Computed values

With r²SCAN with HSE06 band edges, we obtain for the $\mathrm{Cl_{O}}$ defect in zinc aluminate spinel [Fd$\bar{3}$m] (remark: further charges may be stable) a unpaired electrons (charge +1) of 0.00 and a unpaired electrons (charge 0) of 1.

With r²SCAN with HSE06 band edges, we obtain for the $\mathrm{Nb_{Ti}}$ defect in La2 O5 Ti1 [Pnma] a unpaired electrons (charge +1) of 0.00 and a unpaired electrons (charge 0) of 1.

Calculations on the $\mathrm{Si_{N}}$ defect in Hf2 N2 O1 [I4/mmm] with r²SCAN with HSE06 band edges yield a unpaired electrons (charge +3) of 0.00, a unpaired electrons (charge +2) of 1 and a unpaired electrons (charge +1) of 0.00.

Calculations on the $\mathrm{v_{Al}}$ defect in Al2 Mg1 O6 Ti1 [R3] (on the 3a site, fractional coordinates 0, 0, 0.71) with r²SCAN with HSE06 band edges (remark: further charges may be stable) yield a unpaired electrons (charge 0) of 1, a unpaired electrons (charge -1) of 0.00, a unpaired electrons (charge -2) of 1 and a unpaired electrons (charge -3) of 0.00.

Calculations on Cr on Mo's site in ErMoO4Cl [C2/m] with r²SCAN with HSE06 band edges (remark: further charges may be stable) yield a unpaired electrons (charge 0) of 0.00, a unpaired electrons (charge -1) of 1 and a unpaired electrons (charge -2) of 2.

Calculations on F on O's site in Sr2InTaO6 [P21/c] (site 4e at 0.19 0.02 0.26) with r²SCAN with HSE06 band edges (remark: further charges may be stable) yield a unpaired electrons (charge +1) of 0.00, a unpaired electrons (charge 0) of 1 and a unpaired electrons (charge -1) of 0.00.

Calculations on the $\mathrm{Zn_{i}}$ defect in LiNbO3-type zinc metagermanate with r²SCAN with HSE06 band edges (remark: further charges may be stable) yield a unpaired electrons (charge +2) of 0.00 and a unpaired electrons (charge +1) of 1.

With r²SCAN with HSE06 band edges, we obtain for Nb vacancy in Sr2NbN3 [C2/c] a unpaired electrons (charge +3) of 0.00, a unpaired electrons (charge +1) of 0.00, a unpaired electrons (charge 0) of 1 and a unpaired electrons (charge -2) of 1.